[r2SCAN] Zn4ZrLa [P6/mmm, hexagonal]: B_0 = 81 GPa
[r2SCAN] ThRhSi3 [I4mm]: B_0 = 140 GPa
[r2SCAN] AlZnAu [F-43m, cubic]: B_0 = 106 GPa
[r2SCAN+U] CrAl2O5 [C2/c, monoclinic]: B_0 = 231 GPa
[PBEsol] TiHfSe4 [Imma, orthorhombic]: B_0 = 43 GPa
[r2SCAN+rVV10] C14H14MnN10 [P2_1/c, monoclinic]: B_0 = 19 GPa
[r2SCAN] Sc6Cu5Si [Cmmm]: B_0 = 96 GPa
[r2SCAN] SnNi5P [P4/mmm, tetragonal]: B_0 = 194 GPa
[r2SCAN+U] olivine CoLiAsO4: B_0 = 93 GPa
[r2SCAN] Ga6LaCa5 [Cmmm, orthorhombic]: B_0 = 44 GPa
[optB86b-vdW] hausmannite (Mn3O4): B_0 = 131 GPa; vs experiment: bulk modulus 137.4 GPa
[r2SCAN] IrCaSiN [P4/nmm, tetragonal]: B_0 = 141 GPa